- ZrO4C (space group P21/c, No. 14): r2SCAN+rVV10 unit cell volume (24 atoms) 292.8 Å³
- Ti3Nb2Co (space group P4/mmm): GGA-PBEsol unit cell volume (6 atoms) 92.50 Å³
- Sr11C2N10 (space group P42/mnm, No. 136): HSE unit cell volume 913.1 Å³, number of formula units Z 2
- ThGa2Na2Si3O12 (space group I41/acd, No. 142): r²SCAN unit cell volume 1744 Å³, number of formula units Z 8
- ZrY2GeTe6 (space group Fdd2, No. 43): r2SCAN+rVV10 unit cell volume (Z = 8) 2634 Å³
- AlBN2 (space group Cm, No. 8): PET-OMat-S (machine-learned potential) unit cell volume (Z = 6) 194.4 Å³
- Si2CGe (space group R3m): MACE-MPA-0 (machine-learned potential) unit cell volume (hexagonal axes) 178.1 Å³, number of formula units Z 3
- CoMg3O4 (space group Cmmm, No. 65): r2SCAN+U unit cell volume 150.2 Å³, number of formula units Z 2
- Ca3Ag3AsP2 (space group P-62m): AM05 unit cell volume (Z = 1) 176.9 Å³
- GaAlIn2P4 (space group Cm, No. 8): r2SCAN+D4 unit cell volume (16 atoms) 362.9 Å³
- Se (space group C2221): r2SCAN+D3(BJ) (remark: doubtful: it relaxed to a cell whose proportions differ from the given one's by over 8%) unit cell volume (8 atoms) 235.1 Å³
- rock-salt SrSe (space group Fm-3m): PBE+D3(BJ) unit cell volume (8 atoms) 239.1 Å³
- Nb4GeSiN2 (space group P-6m2): r²SCAN unit cell volume 111.3 Å³, number of formula units Z 1
- Sc4Sr3O9 (space group R3, No. 146): r2SCANh unit cell volume (hexagonal axes, 48 atoms) 653.8 Å³, volume per atom 13.62 Å³
- ZrMgN2 (space group R-3m, No. 166): PET-OMat-S (machine-learned potential) unit cell volume (hexagonal axes) 139.4 Å³, number of atoms in the cell 12, volume per atom 11.62 Å³
- PbCd2SeTe2 (space group Cm): r²SCAN unit cell volume (Z = 2) 436.5 Å³
- Au2Cd2AsSb (space group P3m1, No. 156): GGA-PBEsol unit cell volume 130.3 Å³, number of formula units Z 1, volume per atom 21.71 Å³
- Tl3S2 (space group P21/m, No. 11): r2SCAN+rVV10 unit cell volume 573.0 Å³, number of formula units Z 4, volume per atom 28.65 Å³
- MnMgO2 (space group R-3m, No. 166): GGA-PBEsol (remark: not the ground state) unit cell volume (hexagonal axes) 120.9 Å³, number of formula units Z 3
- TlCaO6Cl (space group P312, No. 149): MACE-MPA-0 (machine-learned potential) unit cell volume 120.6 Å³, number of atoms in the cell 9, volume per atom 13.40 Å³
- HfSSe (space group P-3m1): rev-vdW-DF2 unit cell volume (Z = 2) 141.5 Å³, volume per atom 23.58 Å³
- Hg4ZnMg2Te7 (space group R3m, No. 160): HSE unit cell volume (hexagonal axes, 42 atoms) 1427 Å³
- GaInCu2Te4 (space group I-4, No. 82): MS0 unit cell volume 452.6 Å³, number of formula units Z 2
- tetragonal U3Si: r²SCAN unit cell volume (Z = 4) 305.0 Å³
- Ca2YP (space group P4/nmm): r²SCAN unit cell volume (Z = 12) 1595 Å³
- PbHgCu2S2Te2 (space group Fmm2, No. 42): PET-OMAD-S (machine-learned potential) unit cell volume (32 atoms) 826.6 Å³, volume per atom 25.83 Å³
- Pb2CdSe3 (space group P-3m1, No. 164): HSE unit cell volume 162.7 Å³, number of atoms in the cell 6
- VTaO4F2 (space group P1, No. 1): r²SCAN unit cell volume (Z = 1) 122.7 Å³
- Zn2Cd4S5Te (space group P3m1, No. 156): PBEsol+D3 unit cell volume 286.5 Å³, number of formula units Z 1
- Zn9Ni2Y3 (space group Immm, No. 71): r2SCAN+rVV10 unit cell volume 462.8 Å³, number of formula units Z 2
- Mg2Zn4S5Se (space group P1): GGA-PBEsol unit cell volume 249.9 Å³, number of formula units Z 1
- MgO (space group Fm-3m): AM05 unit cell volume 76.61 Å³, number of formula units Z 4